Simulation summary

Within r2SCAN+rVV10, La2PS in R-3m, rhombohedral is found to have a centre of gravity of the occupied S 3p states with respect to the Fermi energy of -4.40 eV.

Tl3Cu2PdBr8 (thallium copper palladium bromide) in P-3m1, trigonal was studied in r2SCAN+U+rVV10, where its centre of gravity of the occupied Pd 4d states with respect to the Fermi energy equals -3.01 eV, its per-atom electron population of the occupied Br(4p) states equals 5.4 and its centre of gravity of the occupied Br 4p states with respect to the Fermi energy equals -2.73 eV.

Ni2InSe3 (nickel indium selenide) in P-3m1, trigonal was studied in r2SCAN meta-GGA, where its centre of gravity of the occupied Se 4p states with respect to the Fermi energy equals -3.81 eV.

HfNb2Te4Se2 in P3m1, trigonal was studied in r2SCAN+rVV10, where its centre of gravity of the occupied Te 5p states with respect to the Fermi energy equals -2.63 eV, its per-atom electron population of the occupied Se(4p) states equals 4.5 and its centre of gravity of the occupied Se 4p states with respect to the Fermi energy equals -3.03 eV.